DFT results

| compound | space group | method | formation enthalpy [eV/atom] | lab value |
|---|---|---|---|---|
| CoTe2 | R-3m | r²SCAN+rVV10 | -0.2 | CoTe2 (Pnnm): formation enthalpy = -19.5 kcal/mol (measured at 603-723 K, corrected to 298 K with estimated heat capacity change, emf cell) |
| Fe3LiK2Se4 | C2/m | DFT (r2SCAN) | -0.9 | - |
| Mg6SbAsN2 | P4/mmm | hybrid DFT (HSE06) | -0.7 | - |
| CdPb2Te3 | P-3m1 | PET-OMAD-S (machine-learned potential) | -0.3 | - |